ordered CdTe0.75S0.25 (space group No. 25), conduction electrons
functional: HSE06 + SOC
Seebeck coefficient α for a doping density of 1e+18/cm³ at 300 K: -220 μV K⁻¹
Seebeck coefficient α for a doping density of 1e+19/cm³ at 300 K: -75 μV K⁻¹
Seebeck coefficient α for a doping density of 1e+20/cm³ at 300 K: -21 μV K⁻¹

LaTe2 (space group P4/nmm), electrons
functional: r²SCAN + SOC
remark: The undoped crystal's own electrons and holes change the coefficient by 10 μV/K or more up to 10²¹ per cm³ at 300 K, up to 10²¹ at 600 K and up to 10²¹ at 900 K, and the second set's often at heavier doping and lower temperature too. Those values, of which some even have their sign reversed, hang on the overlap, and on giving electrons and holes the same relaxation time. r2SCAN can close a real gap
Seebeck coefficient α for a doping density of 1e+18/cm³ at 300 K: 1 μV K⁻¹
Seebeck coefficient α for a doping density of 1e+19/cm³ at 300 K: 1 μV K⁻¹
Seebeck coefficient α for a doping density of 1e+20/cm³ at 300 K: 1 μV K⁻¹
Seebeck coefficient α for a doping density of 1e+21/cm³ at 300 K: 3 μV K⁻¹